Computed values

Q: What does r2SCAN+rVV10 give for triclinic RePCl9 (space group P-1)?
A: The vibrational entropy (50 K) is 57 J/(mol K), the vibrational entropy (100 K) is 141 J/(mol K), the vibrational entropy (200 K) is 273 J/(mol K), the vibrational entropy (298 K) is 365 J/(mol K), the vibrational entropy (600 K) is 544 J/(mol K) and the vibrational entropy (1000 K) is 681 J/(mol K).